orthorhombic PaRb3S4 in Cmmm was studied in r2SCAN+rVV10, where its calculated Eg equals 1.8 eV.